Simulation summary

compound & space group & system & functional & unpaired electron number in the q = 0 state & unpaired electron number in the q = -1 state \\
\hline
rhombohedral HgCd$_2$O$_3$ & R-3m & Li atom occupying a Hg lattice site (LiHg) & r2SCAN with HSE06 band edges & 1 & 0.00 \\